Task: estimate the HSE06 result for a fluorine self-interstitial in triclinic Ba₄La₃F₁₇ (No. 1).
Answer: transition level ε(0/−1) measured from the VBM 0.99 eV and transition level ε(0/−1) measured down from the CBM 7.28 eV